Task: estimate the r²SCAN result for Sr4TeSe3 (P4/mmm).
Answer: minimum optical phonon frequency ω_min at the Γ point (imaginary modes negative) 44.22 cm⁻¹, mean clamped-ion dielectric constant 4.867, mean long-wavelength refractive index 2.206 and refractive index difference n_e − n_o -0.007